DFT results

formula & space group & theory & result \\
\hline
B$_{4}$NAs$_{3}$ & No. 25 & HSE & unit cell volume 91.64 Å³; number of atoms in the cell 8 \\
MgYSn$_{2}$ & No. 123 & optB88-vdW & unit cell volume (Z = 1) 103.3 Å³; volume per atom 25.82 Å³ \\
RhCu$_{2}$Sn & No. 12 & HISS & unit cell volume (Z = 2) 114.5 Å³ \\
KCr3S5 & C2/m & r²SCAN & unit cell volume (Z = 4) 702.4 Å³; volume per atom 19.51 Å³ \\
Pt2Tl & Fd-3m & r²SCAN & unit cell volume (24 atoms) 454.8 Å³; volume per atom 18.95 Å³ \\
Li4H3O3Cl & P21/m & SevenNet-0 (machine-learned potential) & unit cell volume 250.2 Å³; number of formula units Z 2 \\
Ta$_{2}$NbBiO$_{10}$ & No. 6 & PET-OMat-S (machine-learned potential) & unit cell volume 211.0 Å³; number of atoms in the cell 14 \\
MgV$_{2}$O$_{6}$ & No. 12 & SevenNet-0 (machine-learned potential) & unit cell volume 251.7 Å³; number of atoms in the cell 18 \\